[HSE06] BaHg(SeO4)2 [R-3]: calculated E_g = 3.97 eV
[PBEsol] BaSrTe2O6 [R-3]: hole effective mass (harmonic mean over directions) = 2.313 m_e, isotropic shear modulus μ (Hill approximation) = 22.69 GPa, isotropic Young's modulus in the Voigt–Reuss–Hill (VRH) scheme = 59.14 GPa, stiffness matrix element C11 = 105.2 GPa, stiffness matrix element C12 = 45.34 GPa